When CoO in P4/nmm is calculated with r²SCAN+U+rVV10, the volume of the unit cell (4 atoms) is 44.28 Å³.
When LaRu3B2 in P6/mmm is calculated with GAM, the cell volume V is 80.06 Å³ and the number of atoms in the cell is 6.
When Cu5Si2S in P-1 is calculated with r²SCAN, the cell volume V (Z = 10) is 1119 Å³.
When MnFe2Pd3 in Pmmm is calculated with MACE-MPA-0 (machine-learned potential), the unit cell volume (Z = 1) is 86.31 Å³ and the volume per atom is 14.38 Å³.
When Rb4AtBr3 in Cmmm is calculated with r²SCAN+rVV10, the cell volume V (Z = 2) is 689.4 Å³ and the volume per atom is 43.09 Å³.
When Li2TaAs2 in P-3m1 is calculated with r²SCAN, the unit cell volume (Z = 1) is 85.25 Å³.
We ran RPBE on PtPdNiSi in Pmc2_1 and found that its unit cell volume (8 atoms) is 115.2 Å³.
When Be2Hg2Se3Te in R3m is calculated with sX-LDA, the unit cell volume (hexagonal axes, 24 atoms) is 563.1 Å³ and the volume per atom is 23.46 Å³.
When MoO2 in Fd-3m is calculated with GGA-PBEsol, the unit-cell volume (Z = 16) is 537.2 Å³.
We ran r²SCAN+U+rVV10 on Fe7O8(OH)4 in Cm and found that its unit cell volume is 480.7 Å³ and its number of atoms in the cell is 46.
When Mg2NbO3 in C2/m is calculated with r²SCAN, the volume of the conventional unit cell (Z = 2) is 119.8 Å³ and the volume per atom is 9.982 Å³.
We ran GGA-PBEsol on Cd2SnSiBi4 in I-42m and found that its conventional cell volume is 564.0 Å³ and its number of atoms in the cell is 16.
When Ba2Cu5O6Br2 in Imm2 is calculated with r²SCAN+rVV10, the unit-cell volume (Z = 2) is 583.2 Å³ and the volume per atom is 19.44 Å³.
When Ba2AgAl in R3m is calculated with r²SCAN+rVV10, the cell volume V (hexagonal axes) is 489.0 Å³ and the number of formula units Z is 3.
When CrZrF6 in P-1 is calculated with r²SCAN+rVV10, the unit cell volume (Z = 1) is 112.1 Å³.
When Ba4Zn6TlSiSn8 in I-42m is calculated with HSE, the unit cell volume (Z = 2) is 1071 Å³.
We ran GGA-PBEsol on Mn2Fe3Ni2 in C2/m (remark: not the ground state; doubtful) and found that its volume of the unit cell (14 atoms) is 143.0 Å³ and its volume per atom is 10.21 Å³.
We ran rev-vdW-DF2 on AlBSb2 in C2/m and found that its unit cell volume (Z = 4) is 379.8 Å³.
We ran GGA-PBEsol on V6Sn2O in Fm-3m and found that its volume of the conventional unit cell is 488.8 Å³ and its number of atoms in the cell is 36.
We ran r²SCAN on TiMo3 in P2_1/m and found that its unit cell volume (Z = 2) is 125.0 Å³ and its volume per atom is 15.62 Å³.
When YCo2Sb2 in P4/nmm is calculated with r²SCAN, the unit cell volume (10 atoms) is 187.5 Å³.
When SrZr3O6 in P4/mmm is calculated with GGA-PBEsol, the volume of the conventional unit cell is 137.0 Å³ and the number of atoms in the cell is 10.
When pyrite-type RhTe2 is calculated with r²SCAN+rVV10, the unit cell volume (12 atoms) is 270.8 Å³.
When Rb4CuSb2Cl12 in C2/m is calculated with r²SCAN+U+rVV10, the cell volume V is 1061 Å³ and the number of atoms in the cell is 38.